Simulation summary

Within r2SCAN with HSE06 band edges, a NbCr2/ZnO(10-10) Schottky junction (remark: this method failed its lab check) is found to have a Schottky barrier Φ_n of -0.13 eV and a Schottky barrier Φ_p of 2.63 eV.
As in place of Si at the interface of TiN(111) on Si(111) (1.95×10¹⁴ per cm²) was studied in HSE06 (remark: a lone dopant may differ; an idealized interface; the same calculation in r2SCAN failed its lab check), where its electron SBH equals 0.61 eV and its hole Schottky barrier height equals 0.54 eV.
Within r2SCAN+rVV10 with HSE06 band edges, Pt(111) on top of In2Si2O7(010), lattice match 3 (remark: this method failed a lab check: a barrier's change between two metals on one substrate) is found to have a Schottky barrier Φ_n of 1.81 eV and a Schottky barrier Φ_p of 2.97 eV.
Within r2SCAN with HSE06 band edges, a Eu/GaP(100) Schottky junction (remark: this method failed a lab check: a barrier's change between two contacts on one III–V crystal; this method failed a lab check: a barrier's change between two nitrides or other such compounds on Si or Ge) is found to have a Schottky barrier Φ_n of 0.944 eV and a Schottky barrier Φ_p of 1.29 eV.
Within r2SCAN+rVV10 with HSE06 band edges, HfO2(−111) (baddeleyite type) with a Pt(001) overlayer is found to have a Schottky barrier Φ_n of 2.78 eV. Experiment gives Pt on HfO2 a Schottky barrier for electrons of 3.3 eV (film, from band gap minus valence band offset, XPS).
Within r2SCAN with HSE06 band edges, Cr3Ge on Ga2AsSb(110) (remark: this method failed its lab check) is found to have a Schottky barrier Φ_n of 0.15 eV and a Schottky barrier Φ_p of 0.27 eV.
Within HSE06, NiSi(001) contact to Si(001) with tellurium substituted for silicon at the interface (areal density 1.12 × 10¹⁴ cm⁻²) (remark: a nearly equal site gives another shift; an idealized interface; the same calculation in r2SCAN failed its lab check) is found to have an electron SBH of 0.71 eV and a hole Schottky barrier height of 0.44 eV.
NbIr3(100) on top of TiO2(112) (I4_1/amd) was studied in r2SCAN+rVV10 with HSE06 band edges (remark: this method failed a lab check: a barrier's change between two metals on one substrate), where its Schottky barrier Φ_n equals 0.82 eV and its Schottky barrier Φ_p equals 2.77 eV.
Within r2SCAN+rVV10 with HSE06 band edges, Pm-3m NiAl(110) on P42/mnm SnO2(100) (remark: this method failed a lab check: a barrier's change between two metals on one substrate) is found to have a Schottky barrier Φ_n of -0.605 eV and a Schottky barrier Φ_p of 3.46 eV.
Ta(100) on top of monoclinic ZrO2(11-1) was studied in r2SCAN+rVV10 with HSE06 band edges (remark: this method failed a lab check: a barrier's change between two metals on one substrate), where its Schottky barrier Φ_n equals 0.993 eV and its Schottky barrier Φ_p equals 4.21 eV.
Within r2SCAN+rVV10 with HSE06 band edges, Pm-3m SrMg(100) on R-3m KLaO2(10-14) (remark: this method failed a lab check: a barrier's change between two metals on one substrate) is found to have a Schottky barrier Φ_n of 1.40 eV and a Schottky barrier Φ_p of 3.73 eV.
Within r2SCAN+rVV10 with HSE06 band edges, Mo2N(100) on top of Pr2O2Te(102) (remark: this method failed a lab check: a barrier's change between two metals on one substrate; 4f levels left out) is found to have a Schottky barrier Φ_n of 0.90 eV and a Schottky barrier Φ_p of 1.35 eV.
bixbyite-structured Sc2O3(110) with an In(101) overlayer was studied in r2SCAN+rVV10 with HSE06 band edges, where its Schottky barrier Φ_n equals 1.83 eV.
YAu on Ga2AsP(110) was studied in r2SCAN with HSE06 band edges (remark: this method failed its lab check), where its Schottky barrier Φ_n equals 0.96 eV and its Schottky barrier Φ_p equals 0.85 eV.
Within r2SCAN+rVV10 with HSE06 band edges, C2/m Ni3Sn4(100) on Pmc21 AlInN2(010) [wurtzite (10-10)], fit 2 (remark: this method failed a lab check: a barrier's change between two metals on one substrate) is found to have a Schottky barrier Φ_n of 0.964 eV and a Schottky barrier Φ_p of 1.55 eV.
Within r2SCAN+rVV10 with HSE06 band edges, Sn(100) on SiO2(100) (rutile structure) is found to have a Schottky barrier Φ_n of 2.05 eV.
NbIr3(111) on top of AlN(11-20) was studied in r2SCAN+rVV10 with HSE06 band edges (remark: this method failed a lab check: a barrier's change between two metals on one substrate), where its Schottky barrier Φ_n equals 3.08 eV and its Schottky barrier Φ_p equals 2.56 eV.
Within r2SCAN with HSE06 band edges, an YC2/3C-SiC(110) Schottky junction (remark: this method failed its lab check) is found to have a Schottky barrier Φ_n of 0.94 eV and a Schottky barrier Φ_p of 1.29 eV.
Within r2SCAN+rVV10 with HSE06 band edges, Fm-3m Co2MnGe(110) on Pnma Bi2S3(100) (remark: this method failed a lab check: a barrier's change between two metals on one substrate) is found to have a Schottky barrier Φ_n of 0.0144 eV and a Schottky barrier Φ_p of 1.61 eV.
Within r2SCAN with HSE06 band edges, a Rh2Si/β-Ga2O3(001) Schottky junction (remark: this method failed its lab check) is found to have a Schottky barrier Φ_n of 0.75 eV and a Schottky barrier Φ_p of 3.44 eV.
litharge-structured PbO(001) with a Li(110) overlayer was studied in r2SCAN+rVV10 with HSE06 band edges, where its Schottky barrier Φ_n equals 0.16 eV.
an amorphous La0.7Ta0.3O1.8/4H-SiC stack was studied in r2SCAN with hybrid band edges (remark: a learned potential made the glass; this method failed a lab check: barrier for electrons), where its electron tunneling barrier equals 0.429 eV.
a Na/N-terminated diamond(110) Schottky junction was studied in r2SCAN with HSE06 band edges (remark: this method failed its lab check), where its Schottky barrier Φ_n equals 2.86 eV and its Schottky barrier Φ_p equals 2.44 eV.
Within r2SCAN+rVV10 with HSE06 band edges, the VS2/1L WSe2 contact (remark: this method failed a lab check: a barrier's change between two contacts, against spectra) is found to have a Schottky barrier Φ_n of 1.75 eV and a Schottky barrier Φ_p of 0.00296 eV.
Within r2SCAN with HSE06 band edges, a Zr6FeAl2/4H-SiC(0001) Schottky junction (remark: this method failed its lab check) is found to have a Schottky barrier Φ_n of 0.70 eV and a Schottky barrier Φ_p of 2.44 eV.
TiB2(0001) on top of SrIn2P2(0001) was studied in r2SCAN+rVV10 with HSE06 band edges (remark: this method failed a lab check: a barrier's change between two metals on one substrate), where its Schottky barrier Φ_n equals 0.44 eV and its Schottky barrier Φ_p equals 0.56 eV.
Within r2SCAN+rVV10 with HSE06 band edges, Zr3Al3C5(0001) on top of Ge2ON2(100) (remark: this method failed a lab check: a barrier's change between two metals on one substrate) is found to have a Schottky barrier Φ_n of 2.11 eV and a Schottky barrier Φ_p of 2.35 eV.
an amorphous Ti0.7Hf0.3O1.45N0.36/InGaSb2 stack was studied in r2SCAN with hybrid band edges (remark: a learned potential made the glass; this method failed its lab check), where its electron tunneling barrier equals 1.281 eV and its hole tunneling barrier equals 2.321 eV.
a Re/GaP(110) Schottky junction was studied in r2SCAN with HSE06 band edges (remark: this method failed a lab check: a barrier's change between two contacts on one III–V crystal; this method failed a lab check: a barrier's change between two nitrides or other such compounds on Si or Ge), where its Schottky barrier Φ_n equals 0.99 eV and its Schottky barrier Φ_p equals 1.24 eV.
I4/mmm In(101) on P4/nmm SmSF(001) was studied in r2SCAN+rVV10 with HSE06 band edges (remark: this method failed a lab check: a barrier's change between two metals on one substrate; 4f levels left out), where its Schottky barrier Φ_n equals -0.211 eV and its Schottky barrier Φ_p equals 2.25 eV.
Within r2SCAN+rVV10 with HSE06 band edges, Al2O3(100) (β-gallia type) with an Ir(001) overlayer is found to have a Schottky barrier Φ_n of 3.24 eV.
a Ru2Si/Si(110) Schottky junction, with C segregation was studied in r2SCAN with HSE06 band edges (remark: this method failed its lab check), where its Schottky barrier Φ_n equals 0.64 eV and its Schottky barrier Φ_p equals 0.48 eV.